We ran PBE+D3(BJ) on Hf4S2Se3Te3 (P3m1, trigonal) and found that its unit-cell volume (12 atoms) is 302.9 Å³. When CsLaHf2O6 (Cmmm) is calculated with r²SCAN, the unit-cell volume is 571.2 Å³ and the number of formula units Z is 4. We ran r²SCAN on Cu2Al2SO3 (Pm) and found that its unit-cell volume is 89.84 Å³ and its number of atoms in the cell is 8. We ran r2SCAN+U on KNaFeGeO4 (I-4, tetragonal) and found that its unit-cell volume (16 atoms) is 220.2 Å³ and its volume per atom is 13.76 Å³. When C4H6MnN6O3 (P2_1/c, monoclinic) is calculated with r2SCAN+rVV10, the unit-cell volume is 864.8 Å³, the number of formula units Z is 4 and the volume per atom is 10.81 Å³. We ran r²SCAN on Zn2AuAlTe4 (I-42m) and found that its unit-cell volume is 468.5 Å³ and its number of formula units Z is 2. When Pb3ZrTi2O9 (Cmm2) is calculated with RPBE, the unit-cell volume is 461.3 Å³, the number of atoms in the cell is 30 and the volume per atom is 15.38 Å³. When TiMo2NiP4 (P-3m1, trigonal) is calculated with r²SCAN, the unit-cell volume is 112.9 Å³ and the number of formula units Z is 1.